## CdGaAsS in R3m, Ga on Cd's site, in the growth that favours it most
r2SCAN with HSE06 band edges results
midgap formation energy: 0.00 eV